- Pd13Al5 [C2/m]: r²SCAN plasma frequency 3.92 eV, Fermi-surface rms average of vF 6.08 ×10⁵ m/s, resistivity–mean free path product (ρλ) 20.4 ×10⁻¹⁶ Ω m², minimum plasma energy ħω_p 3.43 eV, maximum plasma frequency 4.28 eV, electrical resistivity times electron mean free path (ρ·λ) for transport along the best axis 17.8 ×10⁻¹⁶ Ω m²
- Ta3Te4 [C2/m]: r²SCAN plasma frequency 2.22 eV, Fermi-surface rms average of vF 3.14 ×10⁵ m/s, resistivity–mean free path product (ρλ) 33.2 ×10⁻¹⁶ Ω m², minimum plasma energy ħω_p 1.83 eV, maximum plasma frequency 2.58 eV, electrical resistivity times electron mean free path (ρ·λ) for transport along the best axis 25.6 ×10⁻¹⁶ Ω m²
- Mg2Sn2Bi [P21/m]: r²SCAN+rVV10 plasma frequency 7.05 eV, Fermi-surface rms average of vF 11.5 ×10⁵ m/s, resistivity–mean free path product (ρλ) 12.1 ×10⁻¹⁶ Ω m², minimum plasma energy ħω_p 5.49 eV, maximum plasma frequency 8.34 eV, electrical resistivity times electron mean free path (ρ·λ) for transport along the best axis 9.36 ×10⁻¹⁶ Ω m²
- TiTa3Mn2 [P4/mmm]: r²SCAN plasma frequency 4.74 eV, Fermi-surface rms average of vF 4.75 ×10⁵ m/s, resistivity–mean free path product (ρλ) 10.6 ×10⁻¹⁶ Ω m², minimum plasma energy ħω_p 3.29 eV, maximum plasma frequency 5.31 eV, electrical resistivity times electron mean free path (ρ·λ) for transport along the best axis 8.41 ×10⁻¹⁶ Ω m²
- TiPd8Zn2 [Immm]: r²SCAN plasma frequency 3.76 eV, Fermi-surface rms average of vF 4.88 ×10⁵ m/s, resistivity–mean free path product (ρλ) 18.4 ×10⁻¹⁶ Ω m², minimum plasma energy ħω_p 3.29 eV, maximum plasma frequency 4.28 eV, electrical resistivity times electron mean free path (ρ·λ) for transport along the best axis 14.9 ×10⁻¹⁶ Ω m²
- Ca3RhSn [Fmmm]: r²SCAN plasma frequency 2.74 eV, Fermi-surface rms average of vF 4.81 ×10⁵ m/s, resistivity–mean free path product (ρλ) 34.0 ×10⁻¹⁶ Ω m², minimum plasma energy ħω_p 2.21 eV, maximum plasma frequency 3.29 eV, electrical resistivity times electron mean free path (ρ·λ) for transport along the best axis 27.2 ×10⁻¹⁶ Ω m²
- Sc2Fe5CoB2 [P4/mbm]: r²SCAN plasma frequency 3.13 eV, Fermi-surface rms average of vF 2.40 ×10⁵ m/s, resistivity–mean free path product (ρλ) 15.4 ×10⁻¹⁶ Ω m², minimum plasma energy ħω_p 2.85 eV, maximum plasma frequency 3.61 eV, electrical resistivity times electron mean free path (ρ·λ) for transport along the best axis 12.8 ×10⁻¹⁶ Ω m²
- Sc2AuZn2 [Cm]: r²SCAN plasma frequency 2.51 eV, Fermi-surface rms average of vF 2.66 ×10⁵ m/s, resistivity–mean free path product (ρλ) 22.7 ×10⁻¹⁶ Ω m², minimum plasma energy ħω_p 2.04 eV, maximum plasma frequency 2.89 eV, electrical resistivity times electron mean free path (ρ·λ) for transport along the best axis 17.6 ×10⁻¹⁶ Ω m²
- Y3ScS4 [Cmmm]: r²SCAN plasma frequency 6.13 eV, Fermi-surface rms average of vF 7.82 ×10⁵ m/s, resistivity–mean free path product (ρλ) 10.8 ×10⁻¹⁶ Ω m², minimum plasma energy ħω_p 6.11 eV, maximum plasma frequency 6.16 eV, electrical resistivity times electron mean free path (ρ·λ) for transport along the best axis 10.7 ×10⁻¹⁶ Ω m²
- Li2CuP [P63/mmc]: r²SCAN plasma frequency 2.48 eV, Fermi-surface rms average of vF 5.97 ×10⁵ m/s, resistivity–mean free path product (ρλ) 49.3 ×10⁻¹⁶ Ω m², minimum plasma energy ħω_p 1.77 eV, maximum plasma frequency 2.77 eV, electrical resistivity times electron mean free path (ρ·λ) for transport along the best axis 37.9 ×10⁻¹⁶ Ω m²
- NiPtSbO6 [P42nm]: r²SCAN+U plasma frequency 0.59 eV, Fermi-surface rms average of vF 0.92 ×10⁵ m/s, resistivity–mean free path product (ρλ) 141 ×10⁻¹⁶ Ω m², minimum plasma energy ħω_p 0.51 eV, maximum plasma frequency 0.62 eV, electrical resistivity times electron mean free path (ρ·λ) for transport along the best axis 129 ×10⁻¹⁶ Ω m²
- CuInTe2 [R3m]: r²SCAN+rVV10 plasma frequency 0.73 eV, Fermi-surface rms average of vF 2.89 ×10⁵ m/s, resistivity–mean free path product (ρλ) 289 ×10⁻¹⁶ Ω m², minimum plasma energy ħω_p 0.73 eV, maximum plasma frequency 0.74 eV, electrical resistivity times electron mean free path (ρ·λ) for transport along the best axis 274 ×10⁻¹⁶ Ω m²